Crystal & Symmetry & Theory & Result \\
\hline
α-NbO2 & I41/a & r2SCAN & hole Frohlich coupling 3.11; mean longitudinal polar phonon 60 meV \\
CuAl₅Te₈ & C2 & r2SCAN+rVV10 and r2SCAN & hole Frohlich coupling 0.475; hole polaron binding 16 meV; mean longitudinal polar phonon 33 meV \\
ScBr₃ & R-3 & r2SCAN+rVV10 and r2SCAN & hole Frohlich coupling 3.68; hole polaron binding 127 meV; mean longitudinal polar phonon 33 meV \\
ScTaCo₂Sb₂ & Pmn2₁ & r2SCAN & hole Frohlich coupling 0.448; hole polaron binding 17 meV; hole polaron mass 1.2 m_e; mean longitudinal polar phonon 37 meV \\
chalcopyrite Ga₂AsP & - & r2SCAN & hole Frohlich coupling 0.189; hole polaron binding 8.1 meV; hole polaron mass 0.39 m_e; mean longitudinal polar phonon 42 meV \\
Be₂TeS & I-42d & r2SCAN & hole Frohlich coupling 0.468; hole polaron binding 34 meV; mean longitudinal polar phonon 71 meV \\
SrPd(SeO₃)₂ & C2/c & r2SCAN & hole Frohlich coupling 3.45; hole polaron binding 159 meV; hole polaron mass 4.3 m_e; mean longitudinal polar phonon 43 meV \\
LaPO₄ & P6₂22 & r2SCAN & hole Frohlich coupling 7.59; mean longitudinal polar phonon 58 meV \\
ReO₃F & P2/c & r2SCAN+rVV10 and r2SCAN & hole Frohlich coupling 7.34; mean longitudinal polar phonon 57 meV \\
Ho₃SbO₃ & C2/m & r2SCAN & hole Frohlich coupling 1.44; hole polaron binding 63 meV; hole polaron mass 0.54 m_e; mean longitudinal polar phonon 42 meV \\
SrCaSi₂P₄ & I-4 & r2SCAN & hole Frohlich coupling 0.926; hole polaron binding 25 meV; hole polaron mass 0.54 m_e; mean longitudinal polar phonon 26 meV \\